First-principles data

orthorhombic Ga2STe2 (space group No. 44), at 6 GPa | DFT (r2SCAN) | lowest q = 0 optical phonon frequency ν_opt (minus sign if imaginary): 63.19 cm^-1 | ε∞ (isotropic average): 8.951 | direction-averaged n(0): 2.992
orthorhombic Lu2WO6 (space group No. 19), O vacancy (V_O), site 4a: 0.09 0.84 0.03 | r2SCAN with HSE06 band edges | ZPL for capture of a valence-band hole (initial charge state +1): 3.88 eV | reorganization energy for hole capture by the q = +1 defect: 1.29 eV | average phonon energy for hole capture in charge state +1: 57 meV | classical barrier height Eb for nonradiative h⁺ capture at q = +1: 1.30 eV | PL peak position for radiative hole capture by the +1 charge state: 2.59 eV | photoluminescence linewidth at 300 K for recombination of a valence-band hole with the defect in charge state +1: 0.71 eV
monoclinic Na2(SH)Br (space group No. 11) | DFT (r2SCAN) | electric field gradient (EFG) Vzz at hydrogen nuclei: 2.21 ×10²¹ V/m² | η of the EFG at H: 0.01 | size of the H NMR quadrupolar coupling CQ: 0.153 MHz | highest zero-field quadrupole resonance frequency of the H nuclei: 0.115 MHz | electric field gradient (EFG) Vzz at sulfur nuclei: 19.1 ×10²¹ V/m² | η of the EFG at S: 0.03
monoclinic Na3NpV2S6 (space group No. 12) | DFT (r2SCAN) | Np-site μ_spin magnitude (incl. SOC): 2.95 μ_B | V-site μ_spin magnitude (incl. SOC): 2.04 μ_B | spin contribution to the total magnetic moment with SOC: 7.87 μB per formula unit
Hf2TeS6 (space group C2/m), Nb on Hf's site | r2SCAN+rVV10 with HSE06 band edges (remark: further charges may be stable) | ZPL for capture of a valence-band hole (initial charge state 0): 1.05 eV | reorganization energy for hole capture by the q = 0 defect: 0.33 eV | average phonon energy for hole capture in charge state 0: 32 meV | lower bound to the Huang-Rhys S factor for hole capture at a centre in charge state 0: 10.3 | classical barrier height Eb for nonradiative h⁺ capture at q = 0: 0.39 eV | PL peak position for radiative hole capture by the 0 charge state: 0.72 eV
Si(001) covered by TiSi, with interfacial C | DFT (r2SCAN) | interface energy: 1.56 J/m^2
rhombohedral YbCoGaO4 (space group No. 160) | r2SCAN+U | electron effective mass: 42.00 m₀
orthorhombic BaSbF5 (space group No. 57), at a temperature of 300 K | DFT (r2SCAN) | frequency at 50% cumulative lattice thermal conductivity for 100 nm grains: 37 cm^-1 | frequency at 90% cumulative lattice thermal conductivity for 100 nm grains: 305 cm^-1
orthorhombic platinum diselenide (space group No. 63) | DFT (r2SCAN) (remark: metallic, and in good metals electrons carry most of the heat) | bulk/shear modulus ratio: 1.84 | longitudinal speed of sound: 3.66 km/s | transverse speed of sound: 2.06 km/s | average elastic wave velocity vm: 2.29 km/s | Debye characteristic temperature: 250 K | minimum lattice thermal conductivity: 0.58 W/mK
trigonal Te(10-10) with a rhombohedral Bi2Se3(0001) overlayer | r2SCAN+rVV10 | work of separation W_sep: 0.23 J/m^2 | shortest nearest-neighbour distance across the interface: 3.36 Å
LaHPo (space group P-6m2), Ti on La's site | r2SCAN with HSE06 band edges | ZPL for capture of a valence-band hole (initial charge state 0): 1.42 eV | reorganization energy for hole capture by the q = 0 defect: 0.65 eV | average phonon energy for hole capture in charge state 0: 40 meV | lower bound to the Huang-Rhys S factor for hole capture at a centre in charge state 0: 16.4 | classical barrier height Eb for nonradiative h⁺ capture at q = 0: 0.22 eV | PL peak position for radiative hole capture by the 0 charge state: 0.77 eV
CuPt-type InGaP2, Ga-on-In antisite (Ga_In), growth conditions giving the lowest defect formation energy | r2SCAN with HSE06 band edges (remark: Its formation energy is below zero at every Fermi level, so either the crystal takes up this defect in bulk, or a competing phase that would limit it isn't listed) | E_form (EF at midgap): -0.11 eV
monoclinic C4H6B12Cs2I12N2 (space group No. 12) | r2SCAN+rVV10 | mean atomic volume: 23 A^3/atom
cubic SiGe (space group No. 216), Zr hopping between interstitial positions, ordered zinc-blende, q = +1, unpaired electrons: 3 | DFT (r2SCAN) (remark: If the spin changes on the way, to 1 unpaired electrons, the barrier in r2SCAN could be as low as 1.99 eV; If the spin changes on the way, to 1 unpaired electrons, the barrier in HSE06 could be as low as 2.05 eV) | E_mig for 3D diffusion: 2.36 eV
orthorhombic Rb2NaTaSe4 (space group No. 70) | GW (G0W0 from HSE06) | theoretical band gap Eg: 3.9 eV
Sc2Ni4Zn5 (space group Fmmm) | DFT (r2SCAN) | size of the Ni NMR quadrupolar coupling CQ: 9.17 MHz | highest zero-field quadrupole resonance frequency of the Ni nuclei: 4.59 MHz
FrV(SO4)2 (space group P-3) | r2SCAN+U | site-resolved magnetic moment (V): 1.58 μ_B
trigonal InSiS3 (space group No. 162) | rev-vdW-DF2 | ΔEf: -0.6 eV atom⁻¹
orthorhombic Ca3Cu4Ge4 (space group No. 71) | DFT (r2SCAN) | spectral extent of optical hyperbolicity: 0.00 eV | avg. Im ε_inter for λ from 800 to 2500 nm: 26
trigonal Sn2Pb2SSe3 (space group No. 156), at 4.5 GPa | PET-OMAD-S (machine-learned potential) | mean atomic volume: 30 A^3/atom
a-Ga0.7Nb0.3O1.8/1L-MoS2 interface | DFT (r2SCAN) (remark: a learned potential made the glass; this method failed its lab check) | insulator density: 4.280 g/cm3 | relative permittivity of the insulating film at optical frequencies: 3.360
rhombohedral In2(CN2)3 (space group No. 167), N-on-In antisite (N_In), chemical potential limit: equilibrium with host decomposition phases | r2SCAN with HSE06 band edges | E_form (EF at midgap): 7.14 eV
fergusonite LaNbO4 (space group C2/c), Gd substituting for La, 1 in 4 | DFT-PBEsol | net magnetic moment of the simulation cell (spin only): 7 μ_B | max. atomic spin moment ms: 6.822 μ_B
CaNpZr2O8 (space group Cmmm) | DFT (r2SCAN) | mean atomic volume: 14 A^3/atom
trigonal Ta3Mn8Ga (space group No. 156) | DFT (r2SCAN) | electron occupation of the 5d subshell per tantalum atom: 4.1 | Ta 5d-band center vs. EF (occupied states): -2.36 eV | electron occupation of the 3d subshell per manganese atom: 5.8 | Mn 3d-band center vs. EF (occupied states): -2.57 eV | electron occupation of the 4s subshell per gallium atom: 1.2 | Ga 4s-band center vs. EF (occupied states): -7.39 eV
monoclinic TlCa2PuCl8 (space group No. 10) | r2SCAN+U | electric field gradient (EFG) Vzz at thallium nuclei: 5.70 ×10²¹ V/m² | η of the EFG at Tl: 0.96 | electric field gradient (EFG) Vzz at calcium nuclei: 1.28 ×10²¹ V/m² | η of the EFG at Ca: 0.78 | size of the Ca NMR quadrupolar coupling CQ: 1.26 MHz | highest zero-field quadrupole resonance frequency of the Ca nuclei: 0.252 MHz
monoclinic Ni2RhZn2 (space group No. 12) | DFT (r2SCAN) | electric field gradient (EFG) Vzz at zinc nuclei: 2.66 ×10²¹ V/m² | η of the EFG at Zn: 0.35 | size of the Zn NMR quadrupolar coupling CQ: 7.85 MHz | highest zero-field quadrupole resonance frequency of the Zn nuclei: 2.30 MHz
cubic Ti3Sn (space group No. 221), Sc-on-Ti substitution (Sc_Ti), 1 of 24 replaced | MACE-MPA-0 (machine-learned potential) | substitutional energy: 0.0 eV
cubic mercuric fluoride, electrons | HSE06 + SOC | 600 K Seebeck coefficient when doped to 1e+18 carriers per cubic centimeter: -447 μV K⁻¹ | 600 K Seebeck coefficient when doped to 1e+19 carriers per cubic centimeter: -254 μV K⁻¹ | 600 K Seebeck coefficient when doped to 1e+20 carriers per cubic centimeter: -93 μV K⁻¹
rhombohedral Ca3MoO6 (space group No. 148) | DFT (r2SCAN) | shortest Mo–O distance: 1.92 Å | shortest Ca–O distance: 2.30 Å
chalcopyrite-type CuPN2, uniaxial strain ∥ [001]: -2.4% | hybrid DFT (HSE06) | theoretical band gap Eg: 3.2 eV
Cu3ReCl2F6 (space group C2/m) | r2SCAN+rVV10 | size of the Cl NMR quadrupolar coupling CQ: 18.6 MHz | highest zero-field quadrupole resonance frequency of the Cl nuclei: 9.68 MHz